{"compound": "Mn2NiO6Y", "space_group": "Immm", "method": "r²SCAN+U", "largest atomic moment [μB]": 3.06, "magnetisation [T]": 0.68, "size of the spin polarisation at Fermi level [%]": 100, "lead of parallel spins over the best other order [meV per magnetic atom]": -10}
{"compound": "CuLa2Si2", "space_group": "Cmcm", "method": "r²SCAN", "density [g/cm³]": 5.68, "cohesive energy [eV/atom]": 4.93, "states at Fermi level [per eV per atom]": 0.465}